{"compound": "AgCoP", "space_group": "P4/nmm", "method": "PBEsol+DMFT", "largest lasting magnetic moment of any d shell in the paramagnetic regime [μB]": 0.216, "highest instantaneous on-site magnetic moment of the d electrons [μB]": 1.389, "quasi-particle mass in units of the bare band mass": 1.284}
{"compound": "SrRuP", "space_group": "P4/nmm", "system": "-0.8% biaxial strain in the (001) plane", "method": "PBEsol+DMFT", "largest lasting magnetic moment of any d shell in the paramagnetic regime [μB]": 0.051, "highest instantaneous on-site magnetic moment of the d electrons [μB]": 1.418, "quasi-particle mass in units of the bare band mass": 1.058}
{"compound": "HfNiP", "space_group": "Pnma", "system": "(010) facet, 7.3 Å film", "method": "PBEsol+DMFT", "largest lasting magnetic moment of any d shell in the paramagnetic regime [μB]": 0.049, "highest instantaneous on-site magnetic moment of the d electrons [μB]": 0.996, "quasi-particle mass in units of the bare band mass": 1.085}
{"compound": "HfFe₄Ag", "space_group": "F4̄3m", "method": "PBEsol+DMFT", "largest lasting magnetic moment of any d shell in the paramagnetic regime [μB]": 1.507, "highest instantaneous on-site magnetic moment of the d electrons [μB]": 2.239, "quasi-particle mass in units of the bare band mass": 3.554}